Computed values

Conduction electrons in 2H-GaS was studied in PBEsol on HSE06 bands, where its drift mobility at 300 K (a) equals 52 cm²/(V s) and its drift mobility at 300 K (c) equals 22 cm²/(V s).